Computed values

Calculations on Zn<sub>4</sub>Te<sub>3</sub>Se (P-43m, No. 215) with r2SCAN yield a unit cell volume of 216.5 Å³ and a number of formula units Z of 1. With r2SCAN, we obtain for Sc<sub>2</sub>Ag<sub>2</sub>C (P-3m1, No. 164) a unit cell volume of 87.45 Å³, a number of atoms in the cell of 5 and a volume per atom of 17.49 Å³. Calculations on Nb<sub>3</sub>Te<sub>4</sub> (P6<sub>3</sub>/m, No. 176) with PBE yield a unit cell volume (14 atoms) of 370.2 Å³. Calculations on La<sub>2</sub>ZnPtO<sub>6</sub> (P2<sub>1</sub>/c, No. 14) with MACE-MPA-0+D3(BJ) (machine-learned potential) yield a unit cell volume (20 atoms) of 255.8 Å³.